DFT results

At the r2SCAN level, monoclinic niobium diantimonide [C2/m, no. 12] shows a shear modulus of 74.4 GPa, a Young's modulus of 180 GPa, a Poisson ratio of 0.21, a density of 8.13 g/cm³, a hydrostatic bulk modulus of 102 GPa and a universal anisotropy index of 0.38. Experimentally, it has a density of 8.22 g/cm³ (monoclinic).
According to r2SCAN, ScSi(010)/Si(001) interface with Se substituted for Si (1.69×10¹⁴/cm²) (remark: a lone dopant may differ; an idealized interface; this method failed its lab check) has a partition energy (inside ScSi less inside Si) of -2.11 eV.